Within GGA-PBEsol, Heusler ZrPd2Al is found to have a frequency of the lowest Γ-point optical mode (negative values denote imaginary frequencies) of 69.93 cm^-1. ZrTi2N3 (space group P4/mmm) was studied in GGA-PBEsol, where its frequency of the lowest Γ-point optical mode (negative values denote imaginary frequencies) equals 111.1 cm^-1. MoCo4Al3 (space group P4/mmm) was studied in GGA-PBEsol, where its frequency of the lowest Γ-point optical mode (negative values denote imaginary frequencies) equals 161.7 cm^-1. Within MACE-MPA-0 (machine-learned potential), KLa2NbO6 (space group C2/m) is found to have a frequency of the lowest Γ-point optical mode (negative values denote imaginary frequencies) of 86.77 cm^-1. Within GGA-PBEsol, V5Pd (space group Cmmm) (at 1.5 GPa) is found to have a frequency of the lowest Γ-point optical mode (negative values denote imaginary frequencies) of 142.7 cm^-1. In the lab, Al2O3 (alumina) shows a thermal conductivity of 36 W/(m K) (ceramic, 300 K). In the lab, Al2O3 (corundum, R-3c) shows a thermal conductivity of 0.3 W/(cm K) (in the basal plane, 298 K). In the lab, Al2O3 (sapphire, R-3c) shows a thermal conductivity of 40 W/(m K) (single crystal, along c, 298 K). Within GGA-PBEsol, Al2O3 (aluminum(III) oxide) (space group R-3) is found to have a frequency of the lowest Γ-point optical mode (negative values denote imaginary frequencies) of 277.3 cm^-1, a κl,avg (300 K) of 23.43 W/(m K), a κ_lat ⊥ c at room temperature of 25.83 W/(m K), a κL along the c axis at room temperature of 18.65 W/(m K) and an average κL at room temperature (isotopically pure) of 23.45 W/(m K). Within PET-MAD-S 1.6 (machine-learned potential), MgHgTe2 (space group Pmn21) is found to have a frequency of the lowest Γ-point optical mode (negative values denote imaginary frequencies) of 20.20 cm^-1. Sr3SSe2 (space group P-3m1) was studied in r²SCAN, where its frequency of the lowest Γ-point optical mode (negative values denote imaginary frequencies) equals 79.66 cm^-1. NaBrF2 (space group P63/mmc) (at a pressure of 16 GPa) was studied in HSE06, where its frequency of the lowest Γ-point optical mode (negative values denote imaginary frequencies) equals -91.51 cm^-1. Within HSE06, SiTe2 (silicon ditelluride) (space group Fd-3m) is found to have a frequency of the lowest Γ-point optical mode (negative values denote imaginary frequencies) of 38.32 cm^-1. NiCu4Al5 (space group P4/mmm) was studied in PET-OMat-S (machine-learned potential), where its frequency of the lowest Γ-point optical mode (negative values denote imaginary frequencies) equals 71.77 cm^-1. Within rVV10, delta-gallium monoselenide (space group P63mc) (uniaxial strain ∥ [11-20]: -1%) is found to have a frequency of the lowest Γ-point optical mode (negative values denote imaginary frequencies) of 12.06 cm^-1. Within MACE-MPA-0 (machine-learned potential), Hf5TaAlC3 (space group P3m1) is found to have a frequency of the lowest Γ-point optical mode (negative values denote imaginary frequencies) of -52.17 cm^-1. TaIrPtNi (space group I-4m2) was studied in MACE-MPA-0 (machine-learned potential), where its frequency of the lowest Γ-point optical mode (negative values denote imaginary frequencies) equals 106.6 cm^-1. Sr3Ti2PbO9 (space group P-3m1) was studied in CAM-B3LYP, where its frequency of the lowest Γ-point optical mode (negative values denote imaginary frequencies) equals -78.42 cm^-1. Y4Hf3ZrAs4 (space group C2/m) was studied in PET-OMat-S (machine-learned potential), where its frequency of the lowest Γ-point optical mode (negative values denote imaginary frequencies) equals 48.34 cm^-1.